Simulation summary

formula  symmetry  method  450 nm reflectance [%]  550 nm reflectance [%]  633 nm reflectance [%]  650 nm reflectance [%]
monoclinic PdPt6Cu5  P2/m  DFT-r2SCAN  59  67  71  72
monoclinic Sc2NiSi  P21/m  DFT-r2SCAN  48  50  53  54
orthorhombic ordered Sr0.5Ca0.5Pt5  Pmmm  DFT-r2SCAN  61  64  64  64
hexagonal Y3Mg3Au2Al  P-62m  DFT-r2SCAN  62  63  64  63
orthorhombic TiCoCu  Cmcm  DFT-r2SCAN  58  61  59  59
tetragonal USnN  P4/nmm  DFT-r2SCAN  50  51  56  56
orthorhombic Y2InB2  Cmmm  DFT-r2SCAN  49  52  56  56
tetragonal Rh2FeSi  P4/mmm  DFT-r2SCAN  47  49  53  54
Y4SnGeN2  P-6m2  DFT-r2SCAN  54  53  55  55
Hf2ZrCu6  P6/mmm  DFT-r2SCAN  50  64  66  67
rhombohedral Ru4Al3Si  R-3m  DFT-r2SCAN  37  24  28  38
tetragonal TiNb2Sn  P42/mmc  DFT-r2SCAN  52  54  58  58
Rh2AuIn2  P4/mbm  DFT-r2SCAN  41  54  57  57
rhombohedral Sc3NbAl8  R3m  DFT-r2SCAN  56  59  60  60
Sr3Zn8In3  Immm  DFT-r2SCAN  69  71  72  72
rhombohedral La3Pd7Ag2  R-3m  DFT-r2SCAN  53  54  56  56
hexagonal Hf4AlSnC2  P-6m2  DFT-r2SCAN  44  44  51  52
hexagonal CaLa5Al3  P63/mcm  DFT-r2SCAN  61  61  62  62
orthorhombic Sc3RhC4  Immm  DFT-r2SCAN  41  44  42  42
orthorhombic Ba3Ni4Ge4  Immm  DFT-r2SCAN  38  48  53  54
B2 YMg  -  DFT-r2SCAN  60  52  54  54
MgGa12  Im-3  DFT-r2SCAN  90  91  91  91
tetragonal Sc4Au5In  P4/mmm  DFT-r2SCAN  42  49  55  57
tetragonal BaCa2MgPd  P4/mmm  DFT-r2SCAN  43  52  57  58
SrLa2As3  P-3m1  r2SCAN+rVV10  26  21  24  25
monoclinic Zr2CN  C2/c  DFT-r2SCAN  21  19  39  45
SnGeTe3  P-31m  r2SCAN+rVV10  40  36  39  38
orthorhombic ZrTaCr  Imma  DFT-r2SCAN  54  61  62  62
cubic ZrCoIrGa  F-43m  DFT-r2SCAN  47  44  42  42
tetragonal Ni2Cu  I4/mmm  DFT-r2SCAN  62  66  70  71
tetragonal NiPd2Cu  P4/mmm  DFT-r2SCAN  60  66  68  68
cubic Fe6NiGaN2  Fm-3m  DFT-r2SCAN  47  46  45  45